Simulation summary

We ran PBE on NiPdSi2 (space group Pmn21) and found that its cell volume is 110.0 Å³ and its number of formula units Z is 2.
When CuMo2Ti (space group P4mm) is calculated with PBEsol, the conventional cell volume is 58.00 Å³ and the number of atoms in the cell is 4.
When matlockite-type BaClF (space group P4/nmm) is calculated with SCAN, the unit cell volume is 139.3 Å³ and the number of formula units Z is 2.
We ran r²SCAN+U+rVV10 on TiIn2KCl6 (space group P-1) and found that its cell volume is 284.5 Å³ and its number of atoms in the cell is 10.
When PtTe5 (space group Cmmm) is calculated with r²SCAN+rVV10, the volume of the conventional unit cell (Z = 2) is 357.0 Å³ and the volume per atom is 29.75 Å³.
When B4N3P (space group R-3m) is calculated with r²SCAN+D3(BJ), the unit cell volume (hexagonal axes, 48 atoms) is 532.1 Å³.
When ReZn4N5 (space group I-4) is calculated with HSE06, the conventional cell volume (Z = 2) is 246.4 Å³ and the volume per atom is 12.32 Å³.
When CaMg5P4 (space group P-3m1) is calculated with PET-OMAD-S (machine-learned potential), the unit cell volume (Z = 1) is 201.6 Å³ and the volume per atom is 20.16 Å³.